First-principles data

With DFT-PBEsol, we obtain for VMnGaC (vanadium manganese gallium carbide) [P-6m2] (remark: another spin order may be lower) a total spin moment per formula unit of 1.16 μB. Calculations on HfTi3Au4 [Fmm2] with hybrid DFT (HSE06) (remark: another spin order may be lower) yield a magnetic moment of 4.38 μB per formula unit. With DFT (r2SCAN), we obtain for LaBr2F [P63/mmc] a net magnetisation of 0.00 μB per formula unit. Calculations on CuPS [Pnma] with HSEsol yield a magnetic moment of 0.00 μB per formula unit. Calculations on PdV2Se6 (palladium vanadium selenide) [C2/m] with r2SCAN+rVV10 yield a total magnetic moment per formula unit of 0.00 μB. Calculations on Sc2Ni2Si (scandium nickel silicide) [Immm] with DFT (r2SCAN) yield a net moment per formula unit of 0.00 μB. With WC, we obtain for Ba2LaRuO6 (barium lanthanum ruthenium oxide) [R-3] (remark: not the ground state) a magnetic moment per formula unit of 3.00 μB. With DFT (r2SCAN), we obtain for TiTaP (titanium tantalum phosphide) [P-62m] a net moment of 0.00 μB/formula unit. With DFT (r2SCAN), we obtain for BaCaZr2O6 (barium calcium zirconium oxide) [Imm2] a magnetic moment of 0.00 μB/formula unit. With hybrid DFT (HSE06), we obtain for CuVS2 (copper vanadium sulfide) [P-3m1] (remark: not the ground state) a total magnetic moment of 2.0 μB per formula unit. Calculations on intermetallic Mn2RuGa3 [P4/mmm] with MS-PBEl yield a magnetic moment of 0.00 μB per formula unit. Calculations on CsCo2As2 [I4/mmm] with DFT (r2SCAN) yield a total magnetic moment of 0.00 μB/formula unit. With DFT (r2SCAN), we obtain for Fe3N3H2 [Cm] a magnetic moment of 0.00 μB/formula unit. Calculations on intermetallic Mn5Fe [Cmmm] with hybrid DFT (HSE06) (remark: other calculations of this phase find no net moment) yield a total magnetic moment of 23.83 μB/formula unit. With r2SCAN+rVV10, we obtain for Na3GdCl6 (sodium gadolinium chloride) [P21/c] (remark: the magnetic order is undecided) a magnetic moment of 7.0 μB/formula unit. Calculations on Sc5GeTe4 [I4/m] with r2SCAN+rVV10 yield a total spin moment of 0.00 μB per formula unit.